Simulation summary

| Formula | Symmetry | Functional | Result |
|---|---|---|---|
| VRh3In2 | P4/mmm | DFT (r2SCAN) | cell volume V 93.36 Å³; number of formula units Z 1 |
| GaPd₂ | Pnma, #62 | PET-OMAD-S (machine-learned potential) | volume of the conventional unit cell (12 atoms) 171.8 Å³ |
| Al₂CNb₃ | P4₁32, #213 | DFT (r2SCAN) | unit cell volume 357.1 Å³; number of formula units Z 4; volume per atom 14.88 Å³ |
| LaSc2InN | P4/mmm | TM | cell volume (Z = 1) 104.6 Å³; volume per atom 20.92 Å³ |
| indium monosulfide | F-43m, #216 | rev-vdW-DF2 | cell volume 245.9 Å³; number of atoms in the cell 8 |
| HfMoNi6 | P-6m2 | DFT (r2SCAN) | cell volume V (8 atoms) 96.40 Å³ |
| O₆Rh₂Y | P-31m, #162 | DFT (r2SCAN) | cell volume V 109.8 Å³; number of formula units Z 1 |
| Sc5NiAg4 | P4/mmm | hybrid DFT (HSE06) | conventional cell volume 192.7 Å³; number of formula units Z 1 |
| AuNiP | P4/nmm | PET-OMat-S (machine-learned potential) | unit cell volume (6 atoms) 87.91 Å³ |
| F₅MnNaRb | Pmmm, #47 | DFT (r2SCAN) | unit cell volume (Z = 1) 133.2 Å³; volume per atom 16.65 Å³ |
| Ge₂SiSn | P3m1, #156 | DFT (PBE) | volume of the unit cell 310.0 Å³; number of atoms in the cell 12 |
| SiO2 | Fd-3m | hybrid DFT (HSE06) | volume of the conventional unit cell 404.6 Å³; number of atoms in the cell 24 |
| Pb₂Rh₃S₂ | R-3m, #166 | DFT (PBEsol) | conventional cell volume (hexagonal axes) 389.8 Å³; number of atoms in the cell 21 |
| NaSSeY | R3m, #160 | DFT (PBEsol) | volume of the conventional unit cell (hexagonal axes, Z = 3) 281.8 Å³ |
| Br₅CrTi | Immm, #71 | DFT (r2SCAN) | conventional cell volume 422.6 Å³; number of atoms in the cell 14; volume per atom 30.19 Å³ |
| BaSr | Pm-3m, #221 | DFT (r2SCAN) | unit-cell volume 121.3 Å³; number of atoms in the cell 2 |